Computed values

At the r²SCAN level, GaAsO4 (Cmmm) shows a net magnetic moment of 0.00 μB/formula unit.
At the optPBE-vdW level, Cu<sub>4</sub>PtCo<sub>3</sub> (P2/m, no. 10) (remark: another spin order may be lower) shows a net magnetic moment of 4.89 μB/formula unit.
According to GGA-PBEsol, Rh<sub>4</sub>Fe<sub>16</sub>MoCr<sub>3</sub> (P-43m, no. 215) (remark: doubtful; another spin order may be lower) has a net magnetic moment of 22.06 μB/formula unit.
At the r²SCAN level, Al<sub>15</sub>Ag<sub>2</sub>NiCo<sub>3</sub> (Cm, no. 8) (remark: another spin order may be lower) shows a net magnetic moment of 2.66 μB/formula unit.
At the TM level, Al<sub>6</sub>NbMo (C2/m, no. 12) (remark: another spin order may be lower) shows a net magnetic moment of 0.54 μB/formula unit.
According to r²SCAN, Ti2Ag3 (Cmcm) (remark: another spin order may be lower) has a net magnetic moment of 2.29 μB/formula unit.
At the HSE06 level, Hg2TaNbO6 (P1) shows a net magnetic moment of 0.00 μB/formula unit.
At the GGA-PBE level, PbIBr (lead bromide iodide) (I4/m, no. 87) shows a net magnetic moment of 0.00 μB/formula unit.
According to r2SCAN+rVV10, Ni<sub>14</sub>YLa<sub>3</sub> (R3m, no. 160) (remark: another spin order may be lower) has a net magnetic moment of 2.98 μB/formula unit.
At the r²SCAN level, Al<sub>2</sub>ZnHf (P4/mmm, no. 123) shows a net magnetic moment of 0.00 μB/formula unit.
At the r2SCAN+rVV10 level, VSnSe4 (P-3m1) (remark: another spin order may be lower) shows a net magnetic moment of 1.10 μB/formula unit.
At the r²SCAN level, Zn<sub>3</sub>MgSe<sub>4</sub> (I-42m, no. 121) shows a net magnetic moment of 0.00 μB/formula unit.